DFT results

Crystal, Space group, Case, Theory, Remark, Result
Ba2CaCrO6, "Fm-3m, No. 225", -, r²SCAN, -, Ba phonon band center 90 1/cm; Ca phonon band center 262 1/cm; Cr phonon band center 290 1/cm; O phonon band center 361 1/cm
MnFePd2, "I4/mmm, No. 139", -, PBEsol+DMFT, not the ground state, largest persistent d-electron local moment in the paramagnet 4.004 μB; largest instantaneous d-shell moment m_inst 4.087 μB
Mg2Pd8Si, "Immm, No. 71", -, r²SCAN, -, Vzz at the Mg nucleus -0.34 ×10²¹ V/m²; ηQ(Mg) 0.18; absolute value of the nuclear quadrupole coupling constant of magnesium 1.64 MHz; highest nuclear quadrupole resonance frequency of magnesium 0.488 MHz; Vzz at the Si nucleus 4.22 ×10²¹ V/m²; ηQ(Si) 0.23
K4Cu2SbBi, "Amm2, No. 38", -, HSE, -, theoretical Eg 1.40 eV
caesium dimolybdate (Cs2Mo2O7), "C2/m, No. 12", -, r2SCAN+rVV10, -, Mo–O nearest-neighbor distance 1.73 angstrom; Cs–O nearest-neighbor distance 2.97 angstrom
La3AuN, "Ima2, No. 46", -, r2SCAN+rVV10, -, PDOS(EF) of lanthanum 5d orbitals per eV per atom of La 0.77; PDOS(EF) of lanthanum 4f orbitals per eV per atom of La 0.065; PDOS(EF) of gold 5d orbitals per eV per atom of Au 0.10; PDOS(EF) of nitrogen 2p orbitals per eV per atom of N 0.057
RbAmO2F2, "R-3m, No. 166", "(11-20) surface, d_slab = 4.2 Å", HSE12s, -, magnetization M 0.67 μ_B/atom
Ba6MgPd, Amm2, -, r²SCAN, -, C11 24.3 GPa; C12 6.7 GPa; C13 5.0 GPa; C22 22.4 GPa; C23 3.2 GPa; C33 18.7 GPa
monazite-type LaAsO4, P21/c, -, r²SCAN, -, ν of the strongest IR band 773 1/cm; integrated intensity of the strongest infrared absorption band 675 km/mol; total IR intensity 3994 km/mol; highest infrared-active longitudinal optical mode frequency 911 1/cm
GdHI2, P63/mmc, -, r2SCAN+rVV10, -, VB1–VB2 splitting in the spin channel of the VBM 0.18 eV
CdMnO3, "R-3, No. 148", -, r2SCAN+U, -, magnetization M 0.60 μ_B/atom
ZrRuRhGa, F-43m, -, DFT-LDA, -, wavenumber of the lowest-lying optical phonon at the Brillouin zone centre (negative if imaginary) 184.2 1/cm
CdZn3Se4, "P-4m2, No. 115", under biaxial strain of -1.5% in the (110) plane, HSE, -, wavenumber of the lowest-lying optical phonon at the Brillouin zone centre (negative if imaginary) 46.23 1/cm
Rb2GeF2Cl4, "I4/mmm, No. 139", -, SevenNet-l3i5 (machine-learned potential), -, wavenumber of the lowest-lying optical phonon at the Brillouin zone centre (negative if imaginary) -26.79 1/cm
CsRbH2Cl4, "I422, No. 97", -, SevenNet-0 (machine-learned potential), -, wavenumber of the lowest-lying optical phonon at the Brillouin zone centre (negative if imaginary) -959.4 1/cm
In3Al2P4Sb, "R3m, No. 160", under biaxial strain of +1.5% in the (0001) plane, HSE, -, cell volume per atom 25.7 A^3/atom
Sc3CoGa5, "P-62m, No. 189", -, r²SCAN, -, Vzz at the Sc nucleus -1.46 ×10²¹ V/m²; ηQ(Sc) 0.77; absolute value of the nuclear quadrupole coupling constant of scandium 7.74 MHz; highest nuclear quadrupole resonance frequency of scandium 1.55 MHz; Vzz at the Co nucleus 1.23 ×10²¹ V/m²; ηQ(Co) 0.00
Al2PSb, "Pmc2_1, No. 26", [001] axis strained uniaxially by +2.4%, r2SCAN+D3(BJ)-ATM, without LO-TO splitting, top zone-centre optical mode 411 1/cm
Mn3Pd2Au3, "P-62m, No. 189", -, r²SCAN, -, cell volume per atom 16.1 A^3/atom
Rb2UGeTe4, "P2/m, No. 10", -, HSE, -, theoretical Eg 1.52 eV
beryllium telluride (BeTe), "F-43m, No. 216", -, a thermal average over PBEsol's bands (fitted to HSE06's), -, "m*_cond (electrons, HSE06 bands) 0.352 m_0"
NASICON-type Na3Sc2(PO4)3, "Cc, No. 9", -, r²SCAN, -, ΔEf -2.88 eV per atom
titanium monofluoride (TiF), "R-3m, No. 166", "ε_biax = +2% in the (0001) plane, all other strains zero", vdW-DF2, "doubtful: the average over energy may be far from the value at the Fermi level itself, and can even change the other way", average DOS within approximately ±0.2 eV of the Fermi level 0.417 states/eV per atom; average band velocity magnitude at EF 1.131 10⁵ m/s
Zr3Fe7ZnAl, R3m, -, r²SCAN, -, "4d orbital population per Zr atom (occupied states) 3.3; zirconium 4d band centre (filled states only, Fermi level at zero) -2.14 eV; 3d orbital population per Fe atom (occupied states) 6.8; iron 3d band centre (filled states only, Fermi level at zero) -2.35 eV; 3d orbital population per Zn atom (occupied states) 9.9; zinc 3d band centre (filled states only, Fermi level at zero) -7.38 eV"
RbK2GaSb2, "Ibam, No. 72", -, r2SCAN+rVV10, -, Vzz at the Sb nucleus -23.3 ×10²¹ V/m²; ηQ(Sb) 0.52; absolute value of the nuclear quadrupole coupling constant of antimony 306 MHz; highest nuclear quadrupole resonance frequency of antimony 87.8 MHz
GaO, Pnma, -, r2SCAN+rVV10, -, magnetization M 0.00 μ_B/atom
Pt5Co2Sn, I4/mmm, on the lattice of Ni5Co2Sn, r²SCAN, -, ⟨dNN⟩ 2.454 angstrom; mean bond length between the Pt site and its 12 nearest neighbours 2.561 angstrom
Hf2S2SeTe, "Pm, No. 6", -, r2SCAN+rVV10, -, ρ 6.844 g/cm^3; ⟨dNN⟩ 2.598 angstrom; lattice parameter along the a axis 6.294 angstrom; lattice constant b 3.649 angstrom; lattice constant c 7.052 angstrom; β angle of the conventional unit cell 109.9 deg
ZnWO4, P2/c, Zn vacancy, r2SCAN with HSE06 band edges, -, (3+/2+) thermodynamic transition level above the valence band edge 0.58 eV; (3+/2+) thermodynamic transition level below the conduction band edge 3.81 eV
cubic Mg2Si(111) on top of rhombohedral BaTiO3(11-20), -, -, r2SCAN+rVV10, -, ideal work of separation 1.13 J m⁻²; shortest nearest-neighbour distance across the interface 1.92 angstrom; interface dipole Δ -0.0189 eV
Mg2BN2Br, "C2/c, No. 15", p-type conduction, HSE06 with spin–orbit coupling, -, Seebeck coefficient S at T = 900 K and doping concentration 1e+18 cm⁻³ 782 uV/K; Seebeck coefficient S at T = 900 K and doping concentration 1e+19 cm⁻³ 584 uV/K; Seebeck coefficient S at T = 900 K and doping concentration 1e+20 cm⁻³ 386 uV/K; Seebeck coefficient S at T = 900 K and doping concentration 1e+21 cm⁻³ 192 uV/K
Tm4NiTl, "F-43m, No. 216", "(110) surface, without spin polarization", r²SCAN, -, γ_surf 1.25 J m⁻²